Computed values

We ran r2SCAN+rVV10 on the I41md NbAs (001)/F-43m BAs (110) interface and found that its minimum distance across the interface d_min is 2.16 Å.
When the Al0.6Si0.4O1.03N0.44/GaN heterojunction is calculated with r2SCAN with hybrid band edges (remark: a learned potential made the glass), the valence-edge offset (barrier for holes) is 0.623 eV.
We ran r2SCAN with HSE06 band edges on Hf5Si3 deposited on Si (110), with segregated H (remark: this method failed its lab check) and found that its φBn is 0.45 eV and its φBp is 0.67 eV.
We ran DFT-r2SCAN on Au12Zn6Ge (#148) and found that its worst-axis ρ0λ is 16.2 ×10⁻¹⁶ Ω m².
We ran RPBE on Ta4Mo3Rh(001) (#47) and found that its E_ads(H) from RPBE is -0.773 eV.
We ran DFT-HSE06 on the hydrogen-titanium pair (H_i–Ti_Mg) in magnesium monoxide (remark: shallow levels aren't counted) and found that its highest stable charge state q_max is 3 e and its lowest stable net charge is -1 e.
When strontium orthogermanate (#62) is calculated with DFT-r2SCAN, the r2SCAN band gap without spin-orbit coupling is 4.61 eV.
When Ho2Zn17 (#166) is calculated with DFT-r2SCAN, the CIE 1976 lightness is 82, the redness (a*) is 2, the b* value is -6 and the chroma C* is 6.
We ran r2SCAN+rVV10 shifted to the HSE06 gap on C10H22O4SeSn2 (#2) and found that its n(589 nm) at 24° from c is 1.69, its n (λ = 589 nm, E at 29° to a) is 1.71 and its refractive index at 589 nm for light polarized at 48° to b is 1.73.
When BiSb2Se4 (#63) is calculated with r2SCAN+rVV10, the magnitude of CQ(Sb) is 95.0 MHz and the highest zero-field quadrupole resonance frequency of the Sb nuclei is 26.9 MHz.
We ran r2SCAN+rVV10 on YAlS3 (#40) and found that its avg. Bader charge (Y) is 2.05 e, its avg. Bader charge (Al) is 2.34 e and its avg. Bader charge (S) is -1.46 e.
When TlSe-type TlInTe2 (I4/mcm) is calculated with DFT-PBEsol (remark: doubtful: the gap is so narrow that the bands may be crossed or inverted), the calculated minimum vertical band gap is 0.326 eV.
When Li2BeS2 (I-42d) is calculated with DFT-HSE06, the calculated min. direct gap is 4.64 eV, the volumetric mass density is 1.85 g/cm^3 and the decomposition energy ΔEd (compound minus competing phases) is 56 meV per atom.
As measured, MgSeO4 (phase not stated) has a formation enthalpy of -968.51 kJ/mol (298 K). When magnesium selenate (#62) is calculated with DFT-r2SCAN, the formation enthalpy is -1.56 eV per atom.
When NbWCr2 (#225) is calculated with DFT-PBEsol, the cell volume per atom is 13.8 Å³ per atom.
We ran r2SCAN+rVV10 on HgGe2Sb2 (R-3m) and found that its principal plasma energy ratio ħω_p,mid/ħω_p,max is 1, its total solar absorptance of a smooth, flat surface is 34 %, its luminous transmittance in daylight (10 nm film) is 6 %, its plasmonic quality factor −ε1/ε2 at 633 nm is 0.00, its reflectance at 633 nm is 62 % and its reflectance contrast between polarisations at 633 nm is 2 points.